Compound; Space group; Method; Result
WNb; R3; PET-MAD-S 1.6 (machine-learned potential); cell volume (hexagonal axes, 24 atoms) 412.6 Å³
CdZn5Te2SSe3; Cm; LDA; "cell volume 571.1 Å³; number of formula units Z 2"
SnWO5; I4mm; LDA; "cell volume (Z = 2) 251.2 Å³; volume per atom 17.94 Å³"
MgHg3SeTe3; R3m; PET-MAD-S 1.6 (machine-learned potential); cell volume (hexagonal axes, 24 atoms) 803.5 Å³
LaRu; Cmcm; r²SCAN; "cell volume (Z = 4) 207.9 Å³; volume per atom 25.99 Å³"
Ga2AlP3; Imm2; GFN1-xTB (tight binding); "cell volume (12 atoms) 265.3 Å³; volume per atom 22.11 Å³"
InGe3N5; Cc; r²SCAN; cell volume (Z = 4) 473.4 Å³
Heusler TiNi2Sn; -; LAK; cell volume (Z = 4) 233.8 Å³
La4ZrTi3Si4; I-42m; SCAN+rVV10; "cell volume 552.6 Å³; number of formula units Z 2; volume per atom 23.03 Å³"
PtTi; R-3m; r²SCAN; "cell volume (hexagonal axes) 94.51 Å³; number of atoms in the cell 6"
Cs2Rb2Au2AsP; Pm; LDA; "cell volume 243.7 Å³; number of atoms in the cell 8; volume per atom 30.47 Å³"
AuAgPd2In; R3m; PBEsol; cell volume (hexagonal axes, 15 atoms) 251.4 Å³